Calculated properties

| Crystal | Symmetry | System | Method | Result |
|---|---|---|---|---|
| LiCaNi4 | R-3m | no spin | r²SCAN | crystallographic density Dx 5.78 g/cc; crystal binding energy relative to isolated atoms 3.76 eV per atom; density of states at the Fermi level 0.644 per eV per atom |
| CdMn2O3 | No. 9 | - | r2SCAN+U | crystallographic density Dx 5.24 g/cc; energy relative to competing phases 38 meV atom⁻¹ |
| Ba2ZnSb2 | No. 72 | - | r²SCAN | crystallographic density Dx 5.36 g/cc; energy relative to competing phases -64 meV atom⁻¹; crystal binding energy relative to isolated atoms 3.21 eV per atom |
| Ba3FeRuO7 | No. 107 | - | r2SCAN+U | crystallographic density Dx 6.46 g/cc; density of states at the Fermi level 0.06 per eV per atom |
| ScFeC | No. 131 | - | PBE | crystallographic density Dx 4.77 g/cc; energy relative to competing phases 88 meV atom⁻¹; crystal binding energy relative to isolated atoms 5.91 eV per atom; density of states at the Fermi level 0.47 per eV per atom |
| Ni2MnSe3 | No. 187 | - | r2SCAN+rVV10 | crystallographic density Dx 6.66 g/cc; energy relative to competing phases 5 meV atom⁻¹; crystal binding energy relative to isolated atoms 4.11 eV per atom |
| Heusler Ru2TiSn | - | - | r²SCAN | crystallographic density Dx 10.02 g/cc; energy relative to competing phases -137 meV atom⁻¹; crystal binding energy relative to isolated atoms 5.78 eV per atom |
| Co3H | No. 182 | - | r²SCAN | crystallographic density Dx 8.74 g/cc; energy relative to competing phases 58 meV atom⁻¹; crystal binding energy relative to isolated atoms 4.07 eV per atom; density of states at the Fermi level 0.56 per eV per atom |
| K2Mg2Si2O7 | P-31m | - | r²SCAN | crystallographic density Dx 3.33 g/cc; energy relative to competing phases 10 meV atom⁻¹; crystal binding energy relative to isolated atoms 5.46 eV per atom |
| Sr2FeP2 | No. 72 | - | r²SCAN | crystallographic density Dx 3.96 g/cc; crystal binding energy relative to isolated atoms 4.00 eV per atom |
| Ti3FeB5 | No. 164 | - | r²SCAN | crystallographic density Dx 4.88 g/cc; energy relative to competing phases 87 meV atom⁻¹; crystal binding energy relative to isolated atoms 6.40 eV per atom; density of states at the Fermi level 0.25 per eV per atom |
| Cs3MnO2(SeO3) | P-1 | - | r2SCAN+U | crystallographic density Dx 4.34 g/cc |